First-principles data

- TaS [P63/mmc]: PBEsol conventional cell volume 59.79 Å³, number of atoms in the cell 4